Computed values

compound & space group & system & method & vibrational free energy at 300 K from SCPH with an r2SCAN-corrected potential [meV atom⁻¹] & SCPH phonon entropy Sph(300 K) from an ML potential with an r²SCAN correction [J/(mol K)] & dynamical stabilization temperature (SCPH, r2SCAN-corrected potential) [K] & SCPH anharmonicity σ at T = 300 K excluding zero-point fluctuations (interatomic potential corrected to the r2SCAN level) & observed \\
\hline
Al₂HgSiAs₄ & I4̄ & temperature: 300 & self-consistent phonons (a learned potential corrected by r²SCAN+rVV10, on DFT's structure as the potential relaxed it when warm) & -10.6 & 249.6 & 0.0 & 0.19 & - \\
Ca₃Tl₄O₉ & C2/m & temperature: 300 & self-consistent phonons (a learned potential corrected by r²SCAN+rVV10, on DFT's structure as the potential relaxed it when warm) & 11.8 & 400 & 0.0 & 0.25 & - \\
chalcopyrite SnZnAs₂ & I4̄2d & temperature: 300 & self-consistent phonons (a learned potential corrected by r²SCAN, on DFT's structure as the potential relaxed it when warm) & -30.3 & 144.4 & 0.0 & 0.19 & standard entropy = 163.7 J/(mol K) \\
NaIrSe2 & P-3m1 & temperature: 300 & self-consistent phonons (a learned potential corrected by r²SCAN+rVV10, on DFT's structure as the potential relaxed it when warm) & -18.7 & 129.6 & 0.0 & 0.16 & - \\
InZnAgTe₃ & I4̄2d & temperature: 300 & self-consistent phonons (a learned potential corrected by r²SCAN+rVV10, on DFT's structure as the potential relaxed it when warm) & -60.8 & 271.2 & 0.0 & 0.28 & - \\